DFT results

Compound; Space group; Method; E_form [eV atom⁻¹]
CsTaOBr4; C2; DFT-PBEsol; -1.71
WAlSe4; #65; optB88-vdW; -0.33
Li2MgNpS4; #10; DFT (r2SCAN); -1.70
BaCu2GeS4; #121; DFT (r2SCAN); -0.91
LaVO3; Pnma; r2SCAN+U; -3.27
InSiCN; P3m1; DFT (r2SCAN); -0.18
Cs4Bi2CuCl12; C2/m; r2SCAN+rVV10; -1.71
Mg6Sn5Bi; #71; DFT (r2SCAN); -0.07
SrPo; Fm-3m; r2SCAN+rVV10; -1.77
ZrCo2Ag; #123; DFT (r2SCAN); 0.12
Be2InO2(PO4); C2/c; DFT (r2SCAN); -2.46
Hf2ON2; #1; DFT (r2SCAN); -2.46
Ta2Bi2O; P1; r2SCAN+rVV10; -0.79
Ca2SnS4; #227; r2SCAN+rVV10; -1.54
Ru5Ni2Si2Ge2; #156; DFT (LDA); -0.20
Li2Cu5Si4O14; P-1; DFT (r2SCAN); -2.01
Cs2LiGdI6; #225; r2SCAN+rVV10; -1.66
Ni2In-type MnPtGa; -; PBE+D3; -0.44
Ba4Y3AgAl4O15; #186; DFT (r2SCAN); -3.19
La2Zn3Si6; Cmcm; DFT (r2SCAN); -0.40
CaMgBi; #62; r2SCAN+rVV10; -0.61
Zr2Te3Se; P-3m1; r2SCAN+rVV10; -1.18
Li7FeO5F; #1; r2SCAN+U; -2.06
GaSc2B2P4N; Imm2; DFT-PBEsol; -0.59